Computed values

When RhMn3Li3S8 (R-3m, rhombohedral) is calculated with r²SCAN, the worst-axis ρ0λ is 67.1 ×10⁻¹⁶ Ω m² and the charge-current spin polarization Pj is 40 %.
We ran r²SCAN+rVV10 on monolayer GeSe on NiAl(110) (remark: the sheet didn't stay whole) and found that its work of separation without relaxation is 1.96 J/m2, its height of the monolayer above the substrate surface is 2.43 Å, its WF of the contact is 4.90 eV and its sheet-induced vacuum level shift is -0.104 eV.
We ran HSE06 with spin–orbit coupling on Hg4Pt (Im-3m, cubic) and found that its undoped Seebeck coefficient at 300 K in the density-of-states scattering model is 2 uV/K, its undoped Seebeck coefficient at 600 K in the density-of-states scattering model is 1 uV/K and its undoped Seebeck coefficient at 900 K in the density-of-states scattering model is -6 uV/K.
We ran sX-LDA on AlGa2B2N5 (R3m, rhombohedral) (P = 6 GPa) and found that its calculated energy gap is 3.7 eV.
When TiTeO4 (Pna2_1, orthorhombic) is calculated with r²SCANh (remark: without LO-TO splitting), the highest phonon wavenumber at q = 0 (without LO–TO splitting) is 857 1/cm.
We ran r²SCAN+rVV10 on the (10-11) surface plane of Sr3Ba3As2P4 (P-62m, hexagonal) (terminated by half a layer of Sr over Ba) and found that its average surface formation energy is 0.80 J/m2, its energy of occupied surface states above the valence band maximum is 0.43 eV and its mean surface stress (fxx + fyy)/2 (tension positive) is 0.3 N/m.
When Ba2Ca2As2O (I4/mmm) is calculated with r²SCAN+rVV10, the valence-band separation Ev1 − Ev2 is 0.00 eV.
We ran r²SCAN with spin–orbit coupling on electrons as charge carriers in AlB2-type ZrB2 (P6/mmm, hexagonal) (remark: The undoped crystal's own electrons and holes change the coefficient by 10 μV/K or more up to 10²¹ per cm³ at 300 K, up to 10²¹ at 600 K and up to 10²¹ at 900 K, and the second set's often at heavier doping and lower temperature too. Those values hang on the overlap, and on giving electrons and holes the same relaxation time. r2SCAN can close a real gap. HSE06 gives these bands no gap) and found that its thermopower at 300 K for a doping level of 1e+18 cm⁻³ is -11 uV/K, its thermopower at 300 K for a doping level of 1e+19 cm⁻³ is -11 uV/K, its thermopower at 300 K for a doping level of 1e+20 cm⁻³ is -11 uV/K and its thermopower at 300 K for a doping level of 1e+21 cm⁻³ is -10 uV/K.
When electrons as charge carriers in LiNbO3-type TiZnO3 (R3c, rhombohedral) is calculated with r²SCAN with spin–orbit coupling, the maximum power factor divided by relaxation time at 300 K is 43 ×10¹⁰ W/(m K² s), the maximum power factor divided by relaxation time at 600 K is 47 ×10¹⁰ W/(m K² s) and the maximum power factor divided by relaxation time at 900 K is 44 ×10¹⁰ W/(m K² s).
We ran r²SCAN on SnPtS (P2_13, cubic) and found that its volumetric mass density is 9.79 g/cc and its energy relative to competing phases is -101 meV atom⁻¹. Experimentally, SnPtS (orthorhombic) has a density of 10.06 g/cm³ (X-ray density).
We ran r²SCAN+rVV10 on BiSb2As (R3m, rhombohedral) and found that its worst-axis ρ0λ is 81.2 ×10⁻¹⁶ Ω m².
We ran r²SCAN+U on CsBaCrO4 (P21/m) and found that its NV (300 K) is 3.7e+20 cm⁻³, its spacing between the uppermost valence band and the next one of like spin is 0.00 eV and its depth of the opposite-spin valence-band top below the VBM is 2.46 eV.
When GaIn2AlS2Se4 (P1, triclinic) is calculated with PBEsol, the atomic volume is 26 Å³/atom.
We ran r²SCAN+rVV10 on PtP2S6 (R3, rhombohedral) and found that its conduction-band effective mass is 1.50 m_e.
We ran r²SCAN with HSE06 band edges on the praseodymium vacancy in PrLiO2 (P2_1/c, monoclinic) (remark: further charges may be stable; 4f levels left out) and found that its ε(2−/3−) − Ev is 1.50 eV and its Ec − ε(2−/3−) is 3.46 eV.
We ran r²SCAN on ZrNiRhCu (Pmmm) and found that its interband imaginary permittivity ε″ at 0.5 eV is 8.8, its interband imaginary permittivity ε″ at 0.75 eV is 12, its interband imaginary permittivity ε″ at 1 eV is 17, its interband imaginary permittivity ε″ at 1.25 eV is 21, its interband imaginary permittivity ε″ at 1.5 eV is 32 and its interband imaginary permittivity ε″ at 2 eV is 46.
When LaNi3Si2 (P63/mmc) is calculated with r²SCAN, the interband imaginary permittivity ε″ at 3 eV is 9.2 and the interband imaginary permittivity ε″ at 5 eV is 9.1.
When Pt8Y2B (Amm2, orthorhombic) is calculated with r²SCAN, the modulus of elasticity in shear is 61.3 GPa, the modulus of elasticity is 165 GPa, the Poisson's ratio is 0.35, the volumetric mass density is 15.4 g/cc, the B is 183 GPa and the universal anisotropic index is 0.69.
We ran r²SCAN on Ga2Au3Cu4 (C2/m, monoclinic) and found that its interband imaginary permittivity ε″ at 0.5 eV is 125, its interband imaginary permittivity ε″ at 0.75 eV is 61, its interband imaginary permittivity ε″ at 1 eV is 36, its interband imaginary permittivity ε″ at 1.25 eV is 24, its interband imaginary permittivity ε″ at 1.5 eV is 17 and its interband imaginary permittivity ε″ at 2 eV is 12.
We ran r²SCAN with HSE06 band edges on Mg on Na's site in Na2BeSiO4 (P21/c) (site 4e at 0.0 0.21 0.11, in the growth that favours it most) (remark: further charges may be stable) and found that its energy of defect formation with the Fermi level at the gap centre is -0.43 eV.
When C15H15BF4N2 (P2_1, monoclinic) is calculated with r²SCAN+rVV10, the nearest-neighbour H–N distance is 1.07 Å, the nearest-neighbour C–H distance is 1.08 Å, the nearest-neighbour C–N distance is 1.32 Å, the minimum C–C interatomic distance is 1.36 Å and the nearest-neighbour B–F distance is 1.40 Å.
We ran r²SCAN+rVV10 on tetragonal PbTiO3 (100) with a tetragonal CoPt (100) overlayer (remark: this method failed a lab check: work of separation) and found that its work of separation is 1.87 J/m2.
When electrons in HgZnS2 (Pmn21) is calculated with HSE06 with spin–orbit coupling, the thermopower at 600 K for a doping level of 1e+18 cm⁻³ is -341 uV/K, the thermopower at 600 K for a doping level of 1e+19 cm⁻³ is -160 uV/K and the thermopower at 600 K for a doping level of 1e+20 cm⁻³ is -50 uV/K.
We ran HSE06 on PtS2 (P2_1/c, monoclinic) and found that its calculated energy gap is 2.4 eV. When PtS2 (P-3m1) is measured, the band gap is 0.95 eV (layer-type structure).